SnCaSb$_2$O$_8$ [C2/m, no. 12] | vdW-DF-cx | unit-cell volume (Z = 2): 313.7 Å³ | volume per atom: 13.07 Å³
ZnAg$_2$Ca$_5$ [I4/mcm, no. 140] | r2SCAN | unit-cell volume: 945.6 Å³ | number of formula units Z: 4
PoO$_2$ [Fm$\bar{3}$m, no. 225] | r2SCAN | unit-cell volume (12 atoms): 162.1 Å³ | volume per atom: 13.51 Å³
Ir$_2$Mn$_3$Se$_8$ [C2/m, no. 12] | MACE-MPA-0 (machine-learned potential) (remark: not the ground state) | unit-cell volume (Z = 2): 586.6 Å³
ZnBeS$_2$ [P3m1, no. 156] | LDA | unit-cell volume (4 atoms): 64.70 Å³
AlGaMgO$_4$ [R3m, no. 160] | MACE-MPA-0 (machine-learned potential) | unit-cell volume (hexagonal axes): 220.2 Å³ | number of formula units Z: 3
Ge$_{11}$C$_5$ [P3m1, no. 156] | PBEsol | unit-cell volume: 273.4 Å³ | number of atoms in the cell: 16
KRbH$_2$I$_4$ [I222, no. 23] | PBEsol | unit-cell volume (16 atoms): 562.8 Å³